{"compound": "silicon monosulfide", "space_group": "Cmc21, No. 36", "method": "PBEsol+D3(BJ)", "unit cell volume (8 atoms) [Å³]": 163.0, "volume per atom [Å³]": 20.38}
{"compound": "Cd2SSe", "space_group": "Cm", "method": "Stillinger-Weber (force field)", "unit cell volume [Å³]": 629.5, "number of atoms in the cell": 24}
{"compound": "Eu2Rh5B4", "space_group": "Fmmm, No. 69", "method": "DFT (r2SCAN)", "volume of the unit cell (Z = 4) [Å³]": 613.4, "volume per atom [Å³]": 13.94}
{"compound": "VRu3O8", "space_group": "Immm, No. 71", "method": "GFN1-xTB (tight binding)", "unit cell volume (Z = 2) [Å³]": 245.8}
{"compound": "Li2Zn3S4", "space_group": "P-4m2, No. 115", "method": "DFT (r2SCAN)", "conventional cell volume (9 atoms) [Å³]": 162.6}
{"compound": "Ba3Sc2O5Se", "space_group": "P4/mmm", "method": "DFT (r2SCAN)", "conventional cell volume (Z = 1) [Å³]": 200.6, "volume per atom [Å³]": 18.24}
{"compound": "SrIr2P2", "space_group": "P3221, No. 154", "method": "DFT (r2SCAN)", "volume of the unit cell [Å³]": 278.7, "number of formula units Z": 3}
{"compound": "Zr2GeSiSbTe", "space_group": "P-4m2", "method": "DFT (r2SCAN)", "unit cell volume [Å³]": 263.6, "number of atoms in the cell": 12}
{"compound": "Ti2VC3", "space_group": "Immm, No. 71", "method": "PET-MAD-S 1.6 (machine-learned potential)", "cell volume V (12 atoms) [Å³]": 117.8}
{"compound": "AcNi2Th2N5", "space_group": "Immm, No. 71", "method": "DFT (PBEsol)", "unit cell volume [Å³]": 276.4, "number of atoms in the cell": 20, "volume per atom [Å³]": 13.82}
{"compound": "ordered Zr0.5Hf0.5GeSi", "space_group": "C2, No. 5", "method": "DFT (PBEsol)", "unit-cell volume [Å³]": 200.3, "number of atoms in the cell": 12}
{"compound": "Ag2Sb2SeS5", "space_group": "Cm", "method": "DFT (PBEsol)", "unit cell volume (20 atoms) [Å³]": 480.4}